DFT results

In the lab, MnGeO3 (orthopyroxene (enstatite type), Pbca) shows a refractive index of 1.826 (single crystal, at 589 nm, least principal value). Calculations on MnGeO3 (space group #51) with r²SCAN+U shifted to the HSE06 gap yield a refractive index at long wavelengths of 1.99, an electronic permittivity of 3.96, a refractive index at 589 nm of 2.03, a birefringence at long wavelengths of 0.070, a birefringence at 589 nm of 0.064 and a Abbe number of 29.
Calculations on BaV2SbO8 (space group #147) with r²SCAN+U yield an elastic constant (C11) of 49.9 GPa, an elastic constant (C12) of 5.7 GPa, an elastic constant (C13) of 24.5 GPa, an elastic constant (C33) of 81.4 GPa, an elastic constant (C44) of 30.7 GPa and an elastic constant (C14) of 1.5 GPa.
Calculations on K(HF)(H2PO4) (space group #14) with r²SCAN shifted to the HSE06 gap yield a refractive index at 589 nm (at 30° from a) of 1.46, a refractive index at 589 nm (along b) of 1.50 and a refractive index at 589 nm (at 19° from c) of 1.51.
With DFT-r2SCAN, we obtain for Np2Co2In (space group #127) a states at Fermi level with spin-orbit coupling of 1.07 per eV per atom.
With r²SCAN+rVV10, we obtain for tetragonal titanium aluminide (110) on a tetragonal magnesium antimonate (100) substrate a shortest distance across of 1.82 Å and an interface dipole of -2.03 eV.
Calculations on Ba4Pt3Ag (space group #25) with DFT-r2SCAN yield an elastic constant (C44) of 17.7 GPa, an elastic constant (C55) of 14.6 GPa and an elastic constant (C66) of 21.8 GPa.
With DFT-r2SCAN, we obtain for La2Cu2SnSi (space group P-6m2) a permittivity at 633 nm (ε1) of 1.5 and a permittivity at 633 nm (ε2) of 14.
With RPA+ on HSE06's orbitals, we obtain for Zn migration by the interstitial mechanism in BN (hexagonal, charge +2) (remark: this method missed its lab check) a migration barrier (within the (0 0 1) plane) of 0.32 eV.
With DFT-r2SCAN, we obtain for Ce2OsRhAs2O2 (space group #115) a computed band gap with spin-orbit coupling of 0.00 eV.
With r²SCAN+rVV10, we obtain for a (11-20) slab of Na3Al13Te20 (space group #146) (remark: may be polar) a surface energy of 0.43 J/m².
With SCAN+rVV10, we obtain for Al2SeS (space group P2/m) a volume of 23.5 Å³ per atom.
Calculations on LiScSi2O6 (space group #14) with DFT-HSE06 yield a computed least direct gap of 7.20 eV and a computed band gap with spin-orbit coupling of 7.06 eV.
With DFT-r2SCAN, we obtain for Mg3In4Sn (space group #12) a shear modulus of 10.6 GPa, a Young's modulus of 29.5 GPa, a Poisson ratio of 0.40, a density of 5.68 g/cm³, a hydrostatic bulk modulus of 46.8 GPa and a universal anisotropy index of 0.96.
Calculations on Gd2In (space group P63/mmc) with DFT-r2SCAN yield a plasma frequency of 2.80 eV, a rms Fermi velocity of 3.21 ×10⁵ m/s, a resistivity times mean free path of 21.3 ×10⁻¹⁶ Ω m², a lowest plasma frequency of 2.53 eV, a highest plasma frequency of 3.28 eV and a resistivity times mean free path along best axis of 16.4 ×10⁻¹⁶ Ω m².
Calculations on Sr3Ni2PuO9 (space group #164) with DFT-HSE06 yield a sizes of the largest moments within atomic spheres (Pu) of 1.68 μB, a sizes of the largest moments within atomic spheres (Ni) of 1.45 μB and a sizes of the largest moments within atomic spheres (O) of 0.14 μB.
Calculations on TiAgAl (space group P63/mmc) (on the lattice of TiPdAl) with r²SCAN+rVV10 yield a computed band gap of 0.00 eV.
Calculations on a (001) slab of CoB (space group #62) (terminated by CoB over CoB) with DFT-r2SCAN yield an outer atoms move out from slab middle (B) of -0.19 Å and an outer atoms move out from slab middle (Co) of -0.12 Å.
Calculations on NbMoAl6 (space group P4/mmm) with DFT-r2SCAN yield an interband ε2 (3 eV) of 29 and an interband ε2 (5 eV) of 16.
With DFT-r2SCAN, we obtain for NiCuAl (space group #63) a work of adhesion to Zn(0001) by r2SCAN of 2.00 J/m² and a wetting ratio with Zn(0001) by r2SCAN of 2.572.
Calculations on Sc2Mg3Cu4 (space group #164) with DFT-r2SCAN yield a formation energy of -0.14 eV per atom.
With DFT-r2SCAN, we obtain for Y2GaSi3 (space group #44) an elastic constant (C11) of 141 GPa, an elastic constant (C12) of 50.2 GPa, an elastic constant (C13) of 81.2 GPa, an elastic constant (C22) of 117 GPa, an elastic constant (C23) of 77.7 GPa and an elastic constant (C33) of 164 GPa.
Calculations on an indium atom occupying a cadmium lattice site (In_Cd) in CdBeTe2 (space group #122) with r²SCAN+rVV10 with HSE06 band edges yield a zero phonon line (hole capture at charge 0) of 1.77 eV, a relaxation energy (hole capture at charge 0) of 0.35 eV, a mean phonon energy (hole capture at charge 0) of 23 meV, a lower bound on the Huang Rhys factor (hole capture at charge 0) of 15.0, a classical barrier to nonradiative capture (hole capture at charge 0) of 1.46 eV and an emission peak if radiative (hole capture at charge 0) of 1.42 eV.
Calculations on MgNb4Ru5 (space group #123) with DFT-r2SCAN yield a plasma frequency of 3.62 eV, a rms Fermi velocity of 3.25 ×10⁵ m/s, a resistivity times mean free path of 14.0 ×10⁻¹⁶ Ω m², a lowest plasma frequency of 1.62 eV, a highest plasma frequency of 4.28 eV and a resistivity times mean free path along best axis of 10.1 ×10⁻¹⁶ Ω m².
Calculations on MgPdPt (space group #194) with DFT-r2SCAN yield a volume of 15.3 Å³ per atom.